Computed values

vdW-DF-C09 predicts that tetragonal BaAl4 (I4/mmm, no. 139) ((001) plane strained biaxially by +1.5%) has a theoretical band gap of 0.0 eV.
hybrid DFT (HSE06) predicts that EuVO4 (I41/amd) has a theoretical band gap of 3.4 eV.
hybrid DFT (HSE06) gives rhombohedral W4C3(11-20) (R-3m, no. 166) (d_slab = 4.5 Å) a theoretical band gap of 0.0 eV.
r2SCANh predicts that tetragonal MgHgGe2As4 (I-4, no. 82) (ε_[001] = +2.4%, uniaxial) has a theoretical band gap of 0.8 eV.
GLLB-SC gives monoclinic Mg2ZnHgSSe3 (Pm, no. 6) a theoretical band gap of 1.9 eV.
hybrid DFT (HSE06) predicts that Li2NpZr2S6 (C2/m) has a theoretical band gap of 0.0 eV.
HSE06+D3 predicts that monoclinic C3H9ClSi (P21/m, no. 11) ((100) plane strained biaxially by +1%) has a theoretical band gap of 7.2 eV.
optB88-vdW gives tetragonal WZnSi2 (I-4m2, no. 119) (in the unit cell of WZnAl2) a theoretical band gap of 0.0 eV.
WC predicts that Al2S3 (R-3) has a theoretical band gap of 2.2 eV. In the lab, Al2S3 (wurtzite) shows a band gap of 4.1 eV (298 K).
hybrid DFT (HSE06) predicts that a random substitutional alloy of Mg0.75Ni0.25Ta2O6 (P42/mnm, no. 136) has a theoretical band gap of 4.4 eV.
hybrid DFT (HSE06) gives rhombohedral InGaAsP (R3m, no. 160) a theoretical band gap of 0.7 eV.
PBEsol+D3(BJ) predicts that monoclinic barium tellurate (BaTeO4) (P21/c, no. 14) has a theoretical band gap of 2.5 eV.